Calculated properties

We ran r2SCAN+rVV10 on Ca5Sn2As6 (space group Pbam) and found that its E above hull is 11 meV per atom, its cohesive energy E_c is 3.84 eV/atom, its mass density is 4.44 g/cc and its spin-orbit-corrected formation energy per atom is -1.044 eV/atom.

When a Pt(111)/hexagonal BN(0001) Schottky contact is calculated with r2SCAN+rVV10 with HSE06 band edges (remark: this method failed a lab check: a barrier's change between two metals on one substrate), the Schottky barrier to the conduction band is 3.75 eV and the Schottky barrier to the valence band is 1.77 eV.

When RbRh(SeO4)2 (space group R-3) is calculated with DFT (r2SCAN), the E above hull is 3 meV per atom, the cohesive energy E_c is 3.80 eV/atom and the mass density is 4.34 g/cc.

We ran r2SCAN+rVV10 on MnS2 (space group P-3m1) and found that its F_vib(50 K) is 46 meV per atom, its F_vib(100 K) is 45 meV per atom, its F_vib(200 K) is 33 meV per atom, its F_vib(298 K) is 13 meV per atom, its F_vib(600 K) is -91 meV per atom and its F_vib(1000 K) is -286 meV per atom.

We ran r2SCAN+rVV10 on YNi4PSe4 (space group C2/m) and found that its magnetic moment per atom is 0.0 μB/atom.

When C20H18O2 (space group P21/c) is calculated with r2SCAN+rVV10, the E above hull is 187 meV per atom, the cohesive energy E_c is 5.13 eV/atom and the mass density is 1.33 g/cc.

When SrRh2Si2 (space group Fddd) is calculated with DFT (r2SCAN), the imaginary part of the interband dielectric function at 3 eV is 8.3 and the imaginary part of the interband dielectric function at 5 eV is 5.8.

When Ra2YbWO6 (space group Fm-3m) is calculated with r2SCAN+U, the spin polarization P at the Fermi energy is -100 %.

When a film of Mg2Ge(111) on BaO(100) is calculated with r2SCAN+rVV10 with HSE06 band edges, the hole barrier from Mg2Ge into BaO is 3.06 eV and the electron barrier from BaO into Mg2Ge is 0.258 eV.

When Ca3Y3Pd4 (space group Amm2) is calculated with DFT (r2SCAN), the reflectivity for light of wavelength 450 nm is 45 %, the reflectivity for light of wavelength 550 nm is 56 %, the reflectivity for light of wavelength 633 nm is 57 % and the reflectivity for light of wavelength 650 nm is 58 %.

We ran hybrid DFT (HSE06) on RaMgPH (space group P3m1) (-0.5% isotropic strain within the (0001) plane) and found that its lowest zone-center optical phonon frequency (negative if imaginary) is 119.7 cm^-1.

When CaZnGa2Al (space group I-4m2) is calculated with DFT (r2SCAN), the bulk modulus B_0 is 68 GPa.

When ZnCdSi2Ge2O10 (space group C2) is calculated with DD-RSH-CAM, the computed E_gap is 5.8 eV.

We ran DFT (r2SCAN) on Nb8Mn (space group I4/mmm) and found that its stiffness matrix element C11 is 235 GPa, its stiffness matrix element C12 is 117 GPa, its stiffness matrix element C13 is 108 GPa, its stiffness matrix element C33 is 218 GPa, its stiffness matrix element C44 is 27.0 GPa and its stiffness matrix element C66 is 26.3 GPa.

We ran DFT (r2SCAN) on RbAl(SO4)2 (space group C2/m) and found that its computed E_gap is 6.5 eV.

We ran r2SCAN+rVV10 on La6SeS5 (space group C2/m) and found that its C_abs/V of a small sphere in water (400–700 nm) is 46 μm²/μm³ and its C_abs/V of a small sphere in water (700–1350 nm) is 11 μm²/μm³.